First-principles data

Task: estimate the r²SCAN+rVV10 result for TiOF2 in Cc.
Answer: lowest optical vibration 107 cm⁻¹, highest vibration at Γ, with the longitudinal shift 1022 cm⁻¹ and total width of the hyperbolic ranges 676 cm⁻¹